tetragonal Sc<sub>2</sub>ZrN<sub>3</sub> (space group #139) by r²SCAN => volume of the unit cell 139.0 Å³, number of atoms in the cell 12, volume per atom 11.58 Å³
rhombohedral In<sub>6</sub>NP<sub>4</sub>As (space group #146) by MACE-MPA-0+D3(BJ) (machine-learned potential) => unit cell volume (hexagonal axes, Z = 3) 862.3 Å³
orthorhombic Hf<sub>2</sub>MoN<sub>3</sub> (space group #71) by r²SCAN => volume of the unit cell 133.9 Å³, number of atoms in the cell 12
rhombohedral Sm<sub>9</sub>Si<sub>2</sub>As<sub>8</sub> (space group #166) by r²SCAN => volume of the unit cell (hexagonal axes) 1437 Å³, number of atoms in the cell 57, volume per atom 25.21 Å³
rhombohedral La<sub>2</sub>TeF<sub>4</sub> (space group #166) by r²SCAN => volume of the unit cell (hexagonal axes) 380.1 Å³, number of formula units Z 3, volume per atom 18.10 Å³
CsNbS2 (space group P-6m2) by HSE03 => conventional cell volume 88.75 Å³, number of atoms in the cell 4
hexagonal LaNi<sub>3</sub>Sn<sub>2</sub> (space group #189) by r²SCAN => unit cell volume (18 atoms) 330.3 Å³
Pb2TiO3 (space group P-3) by r2SCAN+U+rVV10 => unit cell volume (12 atoms) 218.9 Å³, volume per atom 18.24 Å³
monoclinic InGa<sub>6</sub>P<sub>4</sub>Sb<sub>3</sub> (space group #8) by WC => volume of the unit cell 681.4 Å³, number of formula units Z 2
Ti3Co2NiSi3 (space group Amm2) by GGA-PBE => cell volume V (Z = 2) 234.9 Å³
KTlLi3I5 (space group Cm) by r²SCAN => unit cell volume (Z = 2) 695.6 Å³
zinc-blende GeSi by r2SCAN0 => cell volume 168.2 Å³, number of atoms in the cell 8